Simulation summary

Task: estimate the r²SCAN+rVV10 result for orthorhombic Ba2YGaS5 in #36.
Answer: unit cell volume 936.0 Å³, number of atoms in the cell 36 and volume per atom 26.00 Å³

Q: What does HSE06 give for LaB3O6 in C2/c?
A: The unit cell volume is 422.8 Å³ and the number of atoms in the cell is 40.

Task: estimate the PBEsol result for monoclinic Cu2ZnSnSSe3 in #8.
Answer: cell volume V (16 atoms) 349.9 Å³ and volume per atom 21.87 Å³

Q: What does r2SCAN give for tetragonal MoPtAl6 in #129?
A: The unit cell volume (Z = 2) is 320.5 Å³.

Q: What does r²SCAN+rVV10 give for monoclinic Rb3TcCl7 in #8?
A: The unit cell volume is 672.1 Å³ and the number of formula units Z is 2.

Task: estimate the PBEsol result for rhombohedral Ga3Al4P6As in #160.
Answer: unit-cell volume (hexagonal axes) 866.9 Å³ and number of formula units Z 3

Q: What does r²SCAN+rVV10 give for triclinic C5H5AgClN5O4 in #2?
A: The conventional cell volume (42 atoms) is 438.5 Å³ and the volume per atom is 10.44 Å³.

Q: What does AM05 give for trigonal MgCd3Hg2S6 in #156?
A: The unit cell volume (Z = 1) is 298.9 Å³ and the volume per atom is 24.91 Å³.

Task: estimate the r2SCAN result for Pb2Ti3O8 in C2/m.
Answer: volume of the unit cell (26 atoms) 361.1 Å³

Q: What does PBEsol give for monoclinic Y3CoC4 in #12?
A: The conventional cell volume (Z = 2) is 224.6 Å³.

Task: estimate the r²SCAN+rVV10 result for orthorhombic aluminum antimonate in #30.
Answer: volume of the unit cell (12 atoms) 120.1 Å³ and volume per atom 10.01 Å³

Task: estimate the r2SCAN result for orthorhombic TcP4 in #61.
Answer: unit cell volume (40 atoms) 629.6 Å³

Task: estimate the SevenNet-l3i5 (machine-learned potential) result for hcp metallic lithium in #194.
Answer: cell volume (2 atoms) 40.18 Å³

Task: estimate the r2SCAN result for tetragonal Au2ZnGeTe4 in #121.
Answer: volume of the unit cell 481.5 Å³ and number of atoms in the cell 16

Q: What does PET-MAD-S 1.6 (machine-learned potential) give for vacancy-ordered double perovskite cesium hafnium bromide?
A: The unit-cell volume (Z = 4) is 1302 Å³.

Q: What does PBE give for rock-salt calcium sulphide in #225?
A: The volume of the unit cell is 186.2 Å³ and the number of atoms in the cell is 8.